## BaSrSn [Pnma, orthorhombic]
HSE06 results
computed bandgap: 0.46 eV

## Ca₂AcSbO₆ [Pc, monoclinic]
HSE06 results
computed bandgap: 5.51 eV

## CdSiSb2 [I-42d]
GW (G0W0@r2SCAN) results
computed bandgap: 0.93 eV

## MnGeTeO₆ [P2₁, monoclinic]
r2SCAN+U+rVV10 results
computed bandgap: 0.11 eV

## rock-salt GaN [Fm-3m, cubic]
DD-RSH-CAM with spin-orbit coupling results
computed bandgap: 2.24 eV
experiment: GaN (adamantine): band gap = 3.4 eV (300 K)

## YGa₂Sb [P4/mmm, tetragonal]
r²SCAN results
computed bandgap: 0.00 eV

## MgFe₂Mo₂O₈Cl₂ [C2/m, monoclinic]
HSE06 results
computed bandgap: 2.76 eV

## Sr2InSe4 [P-1]
HSE06 results
computed bandgap: 1.79 eV

## MnAmSbO₆ [P-31c, trigonal]
HSE06 results
computed bandgap: 2.30 eV

## Mg3SnSe4 [I-42m]
HSE06 results
computed bandgap: 1.60 eV

## C₁₂H₃₀IKN₆O₆ [R-3, rhombohedral]
HSE06 results
computed bandgap: 4.90 eV

## La₂NpZrN₄ [P2/m, monoclinic]
HSE06 results
computed bandgap: 0.00 eV